Simulation summary

PBEsol gives Mg6Sn2O (P-3m1) a volume of the conventional unit cell of 170.7 Å³ and a number of atoms in the cell of 9.
PET-OMAD-S+D3(BJ) (machine-learned potential) gives NaS (No. 12) a unit cell volume of 155.7 Å³ and a number of atoms in the cell of 8.
PBEsol predicts that monoclinic HfO₂ (No. 14) has a unit cell volume of 137.0 Å³, a number of atoms in the cell of 12 and a volume per atom of 11.42 Å³.
r2SCAN gives Nb₃WB₄ (No. 38) a cell volume of 177.6 Å³, a number of formula units Z of 2 and a volume per atom of 11.10 Å³.
r²SCAN+rVV10 gives Cu₃Al₁₅TeS₂₃ (No. 1) a unit cell volume (42 atoms) of 862.3 Å³.
PBEsol predicts that Pb2Ti3O8 (C2/m) has a unit cell volume of 351.5 Å³, a number of atoms in the cell of 26 and a volume per atom of 13.52 Å³.
rVV10 gives HfSnSe₄ (No. 12) a unit cell volume (Z = 2) of 320.4 Å³.
vdW-DF2 predicts that YOI (No. 129) has a unit cell volume (Z = 2) of 156.3 Å³.